Computed values

## β-NaFeO2-type zinc germanium dinitride
r2SCAN results
phonon cutoff frequency: 822 cm^-1
zone-center wavenumber νLO of the highest longitudinal mode: 822 cm^-1
phonon band center: 415 cm^-1
Debye temperature ΘD based on the mean phonon frequency ⟨ω⟩: 797 K
width of the largest phonon bandgap: 115 cm^-1
zero-point energy (ZPE): 77.2 meV/atom

## Mg(HSeO3)2·4H2O [No. 15]
r²SCAN+rVV10 results
phonon cutoff frequency: 3525 cm^-1
phonon band center: 945 cm^-1
Debye temperature ΘD based on the mean phonon frequency ⟨ω⟩: 1813 K
width of the largest phonon bandgap: 1148 cm^-1
zero-point energy (ZPE): 175.7 meV/atom
specific heat capacity at constant volume cV (T = 298 K): 0.858 J/g·K

## KVO2(SeO4)·3H2O [P21]
r2SCAN results
phonon cutoff frequency: 3693 cm^-1
zone-center wavenumber νLO of the highest longitudinal mode: 3693 cm^-1
phonon band center: 819 cm^-1
Debye temperature ΘD based on the mean phonon frequency ⟨ω⟩: 1570 K
width of the largest phonon bandgap: 1463 cm^-1
zero-point energy (ZPE): 152.2 meV/atom

## Cu6SnWS8 [F-43m]
r2SCAN results
phonon cutoff frequency: 439 cm^-1
phonon band center: 205 cm^-1
Debye temperature ΘD based on the mean phonon frequency ⟨ω⟩: 394 K
width of the largest phonon bandgap: 59 cm^-1
zero-point energy (ZPE): 38.2 meV/atom
specific heat capacity at constant volume cV (T = 298 K): 0.384 J/g·K

## AlBaBiO4 [No. 11]
r2SCAN results
phonon cutoff frequency: 827 cm^-1
zone-center wavenumber νLO of the highest longitudinal mode: 827 cm^-1
phonon band center: 327 cm^-1
Debye temperature ΘD based on the mean phonon frequency ⟨ω⟩: 626 K
width of the largest phonon bandgap: 106 cm^-1
zero-point energy (ZPE): 60.7 meV/atom

## AlNOZn [No. 29]
r2SCAN results
phonon cutoff frequency: 936 cm^-1
zone-center wavenumber νLO of the highest longitudinal mode: 936 cm^-1
phonon band center: 423 cm^-1
Debye temperature ΘD based on the mean phonon frequency ⟨ω⟩: 811 K
width of the largest phonon bandgap: 62 cm^-1
zero-point energy (ZPE): 78.6 meV/atom

## O6RhSbSn [No. 102]
r2SCAN results
phonon cutoff frequency: 771 cm^-1
phonon band center: 404 cm^-1
Debye temperature ΘD based on the mean phonon frequency ⟨ω⟩: 775 K
width of the largest phonon bandgap: 138 cm^-1
zero-point energy (ZPE): 75.2 meV/atom
specific heat capacity at constant volume cV (T = 298 K): 0.368 J/g·K

## C6H8BKN4 [No. 36]
r²SCAN+rVV10 results
phonon cutoff frequency: 3244 cm^-1
zone-center wavenumber νLO of the highest longitudinal mode: 3244 cm^-1
phonon band center: 1078 cm^-1
Debye temperature ΘD based on the mean phonon frequency ⟨ω⟩: 2068 K
width of the largest phonon bandgap: 948 cm^-1
zero-point energy (ZPE): 200.4 meV/atom